DFT results

PBEsol run on Zr5FeZn4 (P4/mmm) finished: conventional cell volume = 173.9 Å³, number of formula units Z = 1, volume per atom = 17.39 Å³
HSE06 run on ordered Mg0.25Zn0.75Se (R3m) finished: conventional cell volume (hexagonal axes) = 574.5 Å³, number of atoms in the cell = 24
r2SCAN run on LaPt4Hg (Cmmm) finished: conventional cell volume (12 atoms) = 236.3 Å³, volume per atom = 19.69 Å³
r2SCAN+rVV10 run on germanane (germanium monohydride) (P-3m1) finished: conventional cell volume = 67.93 Å³, number of formula units Z = 2
r2SCAN+rVV10 run on C2ISr2 (P-1) finished: conventional cell volume (10 atoms) = 257.2 Å³, volume per atom = 25.72 Å³
PBEsol run on AlB3N3P (Cm) finished: conventional cell volume = 158.0 Å³, number of atoms in the cell = 16
r2SCAN run on GaV2 (I4/mmm) finished: conventional cell volume = 82.15 Å³, number of atoms in the cell = 6
B3LYP run on CsCl-type ammonium chloride (P-43m) finished: conventional cell volume (6 atoms) = 60.42 Å³
r2SCAN run on GeO6W2 (P21/c) finished: conventional cell volume = 378.4 Å³, number of atoms in the cell = 36
GFN1-xTB (tight binding) run on platinous sulfide (P42/mmc) (remark: doubtful: it relaxed to a cell whose proportions differ from the given one's by over 8%) finished: conventional cell volume (4 atoms) = 74.55 Å³
r2SCAN run on calcite-type zinc(II) carbonate finished: conventional cell volume (hexagonal axes) = 280.2 Å³, number of formula units Z = 6
MACE-MPA-0+D3(BJ) (machine-learned potential) run on scandium orthotantalate (I-4m2) finished: conventional cell volume (Z = 2) = 159.6 Å³